Simulation summary

Formula, Space group, Functional, Result
FrVCl3, P63/mmc, r2SCAN+U+rVV10, "electrons per atom (filled shells, V 3d) 3.7; band centre from the valence band top (filled shells, V 3d) -0.97 eV; electrons per atom (filled shells, Cl 3p) 5.6; band centre from the valence band top (filled shells, Cl 3p) -3.51 eV"
Sn2MnSe3, #62, r2SCAN+rVV10 shifted to the HSE06 gap, refractive index at long wavelengths 3.46; electronic permittivity 12.0; refractive index at 589 nm 4.31; birefringence at long wavelengths 0.243; birefringence at 589 nm 0.865; onset of direct absorption at 1 per μm 1.18 eV
Rh3MgSc2, #164, r2SCAN, "electrons per atom (filled shells, Sc 3d) 1.8; band centre from the Fermi level (filled shells, Sc 3d) -2.51 eV; electrons per atom (filled shells, Rh 4d) 8.6; band centre from the Fermi level (filled shells, Rh 4d) -2.44 eV"
InCa4Ge, #15, r2SCAN, volume 31.3 Å³ per atom